Simulation summary

hexagonal intermetallic YPd₂Cu₃ (#191) by r2SCAN -> V/N 15.8 Å3/atom
Ti4CrIr3 (P4/mmm) by r2SCAN -> average Cr spin magnetic moment within the atomic sphere 0.99 μ_B
tetragonal intermetallic TiPd₄Au₄ (#139) by r2SCAN -> Vzz at the Ti nucleus -1.18 ×10²¹ V/m², η of the EFG at Ti 0.00, magnitude of the Ti quadrupole coupling constant 7.02 MHz, highest nuclear quadrupole resonance frequency of titanium 1.50 MHz, Vzz at the Pd nucleus -6.22 ×10²¹ V/m², η of the EFG at Pd 0.38
orthorhombic intermetallic TaV₂W₃Mo₆ (#65) by r2SCAN -> shortest V–Mo distance 2.67 Å, shortest Ta–Mo distance 2.71 Å, shortest W–Mo distance 2.72 Å, W–W nearest-neighbor distance 2.73 Å
cubic NiHf₂S₄ (nickel hafnium sulfide) (#227) by r2SCAN -> η of the EFG at S 0.00, magnitude of the S quadrupole coupling constant 3.68 MHz, highest nuclear quadrupole resonance frequency of sulfur 1.84 MHz
monoclinic NpOBr₂ (#8) by r2SCAN+rVV10 -> me* along a 4.5 m_e, me*[010] 6.0 m_e
tetragonal SnSiGe₂ (#115), under biaxial strain of -2.25% in the (001) plane, other dimensions fixed by r2SCAN -> E_strained − E_unstrained 13.54 meV atom⁻¹, mean biaxial stress (tension positive) -3.929 GPa
monoclinic UCsOSe₂ (#11) by r2SCAN+rVV10 -> E_f -2.04 eV/atom
Pd3BH (R3c) by r2SCAN -> D_calc 9.76 g cm⁻³, cohesive energy 4.36 eV/atom, DOS(EF) 0.247 per eV per atom
a-SiCaAlOxNy (Si:Ca:Al = 58:37:5, O:N = 56:44) by r2SCAN+rVV10 (remark: a learned potential made the glass) -> mean Born charge of Al 2.55 e, mean Born charge of Ca 2.40 e, mean Born charge of N -2.27 e, mean Born charge of O -1.96 e, mean Born charge of Si 3.00 e
orthorhombic Sc₃WO₇ (scandium tungsten oxide) (#20), (110) surface, top layer a half-occupied layer of O, then 2 O and 2 Sc and, on the other side, top layer a half-occupied layer of O, then 2 O, O, Sc₂W₂, O, 2 O, 2 O and 2 O by r2SCAN+U -> average surface energy 0.97 J/m2, energy of occupied surface states above the valence band maximum 0.48 eV, mean tensile surface stress averaged over in-plane directions 2.1 N/m
rhombohedral intermetallic PdNi₂Sn₄ (#166), P = 16 GPa by MACE-MPA-0 (machine-learned potential) -> wavenumber of the lowest-lying optical phonon at the Brillouin zone centre (negative if imaginary) 94.18 1/cm
C16H8F4N2 (C2/c) by r2SCAN+rVV10 -> V/N 9.5 Å3/atom
monoclinic AgHg₂GaF₈ (silver mercury gallium fluoride) (#12) by r2SCAN shifted to the HSE06 gap -> calculated onset energy in excess of the band gap Eg 0.30 eV, optical absorption edge at 10 μm⁻¹ (direct transitions only) 5.56 eV, 589 nm absorption coefficient due to k-conserving transitions 1.7 per μm, theoretical maximum power conversion efficiency of a 0.5 μm thick solar cell from direct absorption 17.2 %
tetragonal intermetallic CaLa₂In₂ (#127) by r2SCAN -> Ca 3d PDOS at EF (states/eV/Ca atom) 0.36, La 5d PDOS at EF (states/eV/La atom) 0.88, La 4f PDOS at EF (states/eV/La atom) 0.082, In 5s PDOS at EF (states/eV/In atom) 0.006, In 5p PDOS at EF (states/eV/In atom) 0.63
KScO2 (R-3m), F on O's site by r2SCAN with HSE06 band edges (remark: further charges may be stable) -> full width at half maximum of the emission band at 300 K for hole capture at charge 0 0.58 eV
trigonal intermetallic YAgAl (#156), substitutional Mg on the Ag site (MgAg), 1-in-18 replacement by SCAN+rVV10 -> D(E) averaged from about 0.4 eV below to about 0.4 eV above EF 0.533 states/eV per atom
La3Ti2O4N3 (I-4m2) by r2SCAN -> O 2p PDOS per atom integrated over occupied states 4.8, occupied O 2p band center relative to the valence band maximum -3.29 eV, N 2p PDOS per atom integrated over occupied states 4.1, occupied N 2p band center relative to the valence band maximum -2.00 eV
interface between Nb₃Ge and 4H-SiC(0001) by r2SCAN with HSE06 band edges (remark: this method failed its lab check) -> electron Schottky barrier 1.05 eV, hole Schottky barrier 2.09 eV
orthorhombic intermetallic SrAg₂In (#62) by r2SCAN -> unscreened intraband plasma energy 2.90 eV, unscreened plasma energy (minimum over polarisation directions) 2.18 eV, first (lowest) plasmon energy 8.90 eV, plasmonic quality factor −ε1/ε2 at 633 nm 0.37, percentage of solar radiation absorbed by an opaque slab 36 %, fraction of daylight transmitted by a 10-nm-thick film 24 %
monoclinic intermetallic Sc₂Pd₄Zn₃ (#12) by r2SCAN -> unscreened intraband plasma energy 4.14 eV, unscreened plasma energy (minimum over polarisation directions) 3.32 eV, first (lowest) plasmon energy 12.15 eV, plasmonic quality factor −ε1/ε2 at 633 nm 0.37, percentage of solar radiation absorbed by an opaque slab 39 %, fraction of daylight transmitted by a 10-nm-thick film 31 %
monoclinic BiSnF₇ (bismuth tin fluoride) (#14) by r2SCAN -> elastic constant C44 50.1 GPa, elastic constant C55 39.0 GPa, elastic constant C66 29.9 GPa, elastic constant C15 17.1 GPa, elastic constant C25 -13.0 GPa, elastic constant C35 -0.1 GPa
WTiMo2Te8 (Imm2) by r2SCAN+rVV10 -> E_f -0.32 eV/atom
hexagonal YAgSi (yttrium silver silicide) (#189) by r2SCAN -> V/N 20.0 Å3/atom